DFT results

tetragonal Ni2PuSi2 in I4/mmm was studied in r2SCAN, where its ε2^inter(3 eV) equals 11 and its ε2^inter(5 eV) equals 8.7.
Within HSE06, hexagonal Zr2N2Se in P63/mmc is found to have a theoretical Eg^dir of 2.48 eV, a calculated density of 6.35 g cm⁻³ and a ΔE vs. competing phases of -154 meV per atom.
orthorhombic ZnGeAsP in I212121 was studied in AMSET without the carriers' screening of phonons (r2SCAN's bands fitted to HSE06's, with spin-orbit coupling), where its hole mobility at p = 10¹⁹ cm⁻³ and 300 K (AMSET) equals 155 cm²/Vs.
tetragonal SnCu2Y2 in P4/mbm was studied in r2SCAN, where its ε2^inter(3 eV) equals 14 and its ε2^inter(5 eV) equals 6.4.
rhombohedral Ba3TeO6 in R-3 was studied in r2SCAN shifted to the HSE06 gap, where its refractive index in the long-wavelength limit equals 1.82, its electronic contribution to the dielectric constant equals 3.32, its refractive index at 589 nm equals 1.85, its birefringence Δn at long wavelengths equals 0.013, its birefringence at a wavelength of 589 nm equals 0.013 and its Abbe number (νd) equals 40.
Within r2SCAN+rVV10, Ho2V2O7 in Fd-3m is found to have a calculated density of 7.35 g cm⁻³ and a ΔE vs. competing phases of 37 meV per atom.
A strontium vacancy in tetragonal Sr4As2O in I4/mmm (on the 4c site with fractional coordinates (0, 0.5, 0)) was studied in r2SCAN+rVV10 with HSE06 band edges (remark: further charges may be stable), where its emission linewidth at 300 K for electron capture by the -1 charge state equals 0.35 eV.
Within r2SCAN+rVV10, tetragonal NbPd3 (112) on hexagonal Pd2Si (11-21) is found to have a W_sep of 3.66 J m⁻², a shortest interatomic distance across the interface of 2.35 Å and a ΔΦ (film relative to the substrate) of -0.15 eV.
Within r2SCAN, trigonal InCuNiHf in P-3m1 is found to have a DOS at EF with SOC of 0.51 per eV per atom.
An oxygen self-interstitial in low-temperature monoclinic BiPO4 (at the chemical potential limit most favorable to the defect) was studied in r2SCAN with HSE06 band edges (remark: further charges may be stable), where its ΔEf(q = +2) with the Fermi energy at the VBM equals 1.03 eV, its ΔEf(q = +1) with the Fermi energy at the VBM equals 2.08 eV, its ΔEf(q = 0) with the Fermi energy at the VBM equals 3.11 eV, its ΔEf(q = -1) with the Fermi energy at the VBM equals 6.22 eV and its ΔEf(q = -2) with the Fermi energy at the VBM equals 8.52 eV.
Within r2SCAN, hexagonal ZnCu2Y(10-16) surface in P63/mmc is found to have a work function of 3.43 eV.
orthorhombic Na2Si2S5 in Cmcm was studied in r2SCAN, where its n-type DOS effective mass equals 1.3 m_0, its effective density of states in the conduction band at 300 K equals 3.8e+19 per cm³, its E_CB2 − E_CB1 equals 0.06 eV, its effective hole mass equals 2.3 m_0, its hole density-of-states effective mass equals 8.7 m_0 and its Nv at 300 K equals 6.4e+20 per cm³.